{"formula": "Zr3TiNb2N", "sg": "Fd-3m", "xc": "r²SCAN", "magnetic moment [μB/atom]": 0.2}
{"formula": "Y(SeO4)F", "sg": "C2/m", "xc": "r²SCAN", "C46 [GPa]": -0.8}
{"formula": "Ba3Au4P2", "sg": "C2/m", "xc": "HSE", "bandgap calculated with spin–orbit coupling (SOC) [eV]": 0.00}
{"formula": "orthorhombic In2Ti", "sg": "Cmmm", "xc": "r²SCAN", "average Bader volume per Ti atom [Å³]": 13.9, "average Bader volume per In atom [Å³]": 23.4}
{"formula": "SrSi2-type BaSi2", "xc": "r²SCAN", "average frequency weighted by the Ba partial VDOS [cm^-1]": 84, "average frequency weighted by the Si partial VDOS [cm^-1]": 246}
{"formula": "K2MnU2Se6", "sg": "C2/m", "xc": "r²SCAN+rVV10", "Mn quadrupolar coupling constant CQ (absolute value) [MHz]": 8.62, "highest Mn NQR frequency [MHz]": 2.32}
{"formula": "tetragonal GeInPd2Sr", "sg": "P4/nmm", "xc": "r²SCAN", "unscreened Drude ħω_p [eV]": 5.00, "lowest principal unscreened plasma frequency [eV]": 4.09, "lowest bulk plasmon energy [eV]": 12.03, "quasi-static Q_LSPR (−ε1/ε2) at 633 nm": 1.2, "solar absorptance of an opaque sample [%]": 31, "daylight transmission at 10 nm thickness [%]": 47}
{"formula": "hexagonal F3Pu", "sg": "P6_3/mmc", "xc": "r²SCAN+U", "distance between the nearest plutonium and fluorine atoms [angstrom]": 2.36}
{"formula": "Hf2V3P2", "sg": "C2/m", "xc": "r²SCAN", "ΔHf [eV/atom]": -0.9}
{"formula": "rhombohedral Co3Zn", "sg": "R-3m", "case": "(11-20) surface, t_film = 5.0 Å", "xc": "HSE", "WF [eV]": 4.1}
{"formula": "Ce2CI2", "sg": "R-3m", "xc": "r²SCAN+rVV10", "distance between the nearest cerium and carbon atoms [angstrom]": 2.68, "distance between the nearest cerium and iodine atoms [angstrom]": 3.22}
{"formula": "Na2BeSe2", "sg": "Ibam", "xc": "r²SCAN", "C11 [GPa]": 49.3, "C12 [GPa]": 27.2, "C13 [GPa]": 21.8, "C22 [GPa]": 64.9, "C23 [GPa]": 15.1, "C33 [GPa]": 68.4}